Calculated properties

crystal & symmetry & functional & remark & result \\
\hline
Ca$_{2}$CrNbN$_{4}$ & P2/m & r²SCAN & - & unit cell volume 93.68 Å³; number of atoms in the cell 8 \\
AgCuSe4 & P2/c & r²SCAN & - & conventional cell volume 269.2 Å³; number of atoms in the cell 12; volume per atom 22.43 Å³ \\
PdCuBe$_{3}$Al & R3m & r²SCAN & - & volume of the unit cell (hexagonal axes) 187.7 Å³; number of atoms in the cell 18 \\
ZnSiSbAs & I2$_{1}$2$_{1}$2$_{1}$ & PBEsol+U & - & unit cell volume 385.5 Å³; number of formula units Z 4 \\
Au$_{3}$CuSn$_{4}$ & P$\bar{3}$m1 & PBEsol & - & cell volume (8 atoms) 171.5 Å³; volume per atom 21.43 Å³ \\
Rh$_{4}$NiAgZn$_{6}$ & I4/mmm & PBEsol & - & conventional cell volume 317.0 Å³; number of atoms in the cell 24; volume per atom 13.21 Å³ \\
YNbCo$_{2}$Ge$_{2}$Si$_{2}$ & Immm & r²SCAN & - & unit cell volume (32 atoms) 493.4 Å³ \\
VAu3 & I4/mmm & PBEsol & not the ground state & volume of the unit cell 130.2 Å³; number of formula units Z 2; volume per atom 16.28 Å³ \\